{"formula": "SrAl2Sb2", "sg": "R-3m", "xc": "PBEsol", "bulk modulus [GPa]": 46}
{"formula": "Mg6NiBi2", "sg": "P-62m", "xc": "r2SCAN", "bulk modulus [GPa]": 46}
{"formula": "schiavinatoite (NbBO4)", "xc": "r2SCAN", "bulk modulus [GPa]": 279}
{"formula": "BaSrRhP", "sg": "Amm2", "xc": "r2SCAN+rVV10", "bulk modulus [GPa]": 52}
{"formula": "Y4Mo4O11", "sg": "Pbam", "xc": "r2SCAN+U", "bulk modulus [GPa]": 136}
{"formula": "Y2PS", "sg": "R-3m", "xc": "r2SCAN", "bulk modulus [GPa]": 92}
{"formula": "Ba2AlTaO6", "sg": "Fm-3m", "xc": "PBEsol", "bulk modulus [GPa]": 176}
{"formula": "PdInSn", "sg": "F-43m", "xc": "PBEsol", "bulk modulus [GPa]": 90}